First-principles data

SnC2N2Se2 (space group P-1, no. 2); rev-vdW-DF2; volume of the unit cell: 296.5 Å³; number of formula units Z: 2
Hg5S3SeTe (space group R3m, no. 160); PBE; unit cell volume (hexagonal axes): 889.6 Å³; number of formula units Z: 3
ZrAl3-type Pd3In; PET-OMat-S (machine-learned potential); cell volume V: 263.0 Å³; number of atoms in the cell: 16
Na4Li8Sn3Sb (space group I4/mmm, no. 139); r2SCAN; volume of the unit cell: 649.0 Å³; number of formula units Z: 2
Pt7Cu2 (space group P-31m, no. 162); PBEsol; conventional cell volume (Z = 1): 129.0 Å³; volume per atom: 14.33 Å³
NiAgB2Br8 (space group P-3m1, no. 164); PBEsol; unit cell volume (Z = 1): 304.6 Å³
Gd8BiSb5 (space group I-4, no. 82); PBE+U; unit cell volume: 826.0 Å³; number of formula units Z: 2
K4CePa3N8 (space group R-3m, no. 166); r2SCAN; volume of the unit cell (hexagonal axes, Z = 3): 857.3 Å³
Rh5Al (space group Cmmm, no. 65); r2SCAN; unit cell volume: 164.4 Å³; number of atoms in the cell: 12
BaPuPt2As2 (space group P-3m1, no. 164); r2SCAN; unit cell volume (6 atoms): 140.1 Å³; volume per atom: 23.35 Å³
SmMn2Ge2 (space group I4/mmm, no. 139); SevenNet-0 (machine-learned potential); volume of the unit cell (10 atoms): 173.7 Å³; volume per atom: 17.37 Å³
ZrTa2W3 (space group P2/m, no. 10); HSE06; volume of the unit cell (6 atoms): 103.8 Å³
AlIn3N4 (space group P-43m, no. 215); PET-OMat-S (machine-learned potential); cell volume: 116.3 Å³; number of formula units Z: 1
ordered In0.5Ga0.5Sb (space group P3m1, no. 156); LDA; unit-cell volume (4 atoms): 121.4 Å³; volume per atom: 30.34 Å³
MoCrO6 (space group Pm, no. 6); PET-OMAD-S+D3(BJ) (machine-learned potential); volume of the conventional unit cell (Z = 1): 113.5 Å³
BaCaTaN3 (space group Cmcm); r2SCAN; unit cell volume (24 atoms): 398.4 Å³
C14H8N6O2 (space group P21/c); r2SCAN+rVV10; volume of the unit cell: 585.6 Å³; number of atoms in the cell: 60
CuPt-ordered GaAlAs2 (space group R3m, no. 160); r2SCAN; volume of the conventional unit cell (hexagonal axes): 274.0 Å³; number of formula units Z: 3; volume per atom: 22.83 Å³
NaSbSe2 (space group Pmmn, no. 59); revTPSS; conventional cell volume: 204.4 Å³; number of atoms in the cell: 8
LuCu2O4 (space group I4_1/a, no. 88); r2SCAN; cell volume: 294.3 Å³; number of formula units Z: 4
Al2PAs (space group Cm); PET-OMat-S+D3(BJ) (machine-learned potential); conventional cell volume: 171.7 Å³; number of atoms in the cell: 8
CdS (space group P63mc); PBEsol; cell volume V (Z = 20): 992.3 Å³
Ni2Cu3In5 (space group Cm, no. 8); r2SCAN; unit cell volume (20 atoms): 332.6 Å³
magnesium silicide (Mg2Si) (space group Pnma, no. 62); PET-OMat-S (machine-learned potential); conventional cell volume: 237.2 Å³; number of formula units Z: 4